PbCr2O6 (P-31m); SOGGA (remark: another spin order may be lower); net magnetisation per formula unit 2.08 Bohr magnetons
MgZr4N5 (C2/m); r2SCAN meta-GGA; net magnetisation per formula unit 0.00 Bohr magnetons
Ca2RhH4 (I4/mmm); r2SCAN meta-GGA; net magnetisation per formula unit 0.00 Bohr magnetons
C5H4CuN2O4 (P21/c); r2SCAN+rVV10; net magnetisation per formula unit 0.00 Bohr magnetons